La<sub>3</sub>O<sub>4</sub>I [#123]
functional: r2SCAN
total spin moment: 0.00 μB/formula unit

SnAs [#58]
functional: r2SCAN+rVV10
total magnetic moment: 0.00 μB per formula unit

MoPt<sub>2</sub>S<sub>6</sub> [#12]
functional: PBEsol
remark: another spin order may be lower
total magnetic moment: 1.77 μB per formula unit

EuRhO<sub>3</sub> [#62]
functional: PBE
net magnetic moment: 6.0 μB per formula unit

Hf<sub>5</sub>CoSn<sub>3</sub> [#193]
functional: r2SCAN
total spin moment: 0.7 μB/formula unit

MnRuRhGa [R3m]
functional: LDA
magnetic moment per formula unit: 0.00 μB

Fe2InSb [P21]
functional: PBEsol
remark: doubtful; another spin order may be lower
total spin moment: 3.03 μB/formula unit

Rb<sub>3</sub>YF<sub>6</sub> [#14]
functional: PBEsol
total magnetic moment: 0.00 μB/formula unit

HoN [#225]
functional: PBE
remark: not the ground state
total magnetic moment: 4.01 μB per formula unit

Cr<sub>4</sub>Pt<sub>2</sub>B [#227]
functional: PBE
remark: another spin order may be lower
total magnetic moment: 2.20 μB per formula unit

La<sub>2</sub>Si<sub>3</sub>O<sub>9</sub> [#176]
functional: r2SCAN0
total magnetic moment per formula unit: 0.00 Bohr magnetons

RbKS [#62]
functional: r2SCAN+rVV10
total magnetic moment: 0.00 μB per formula unit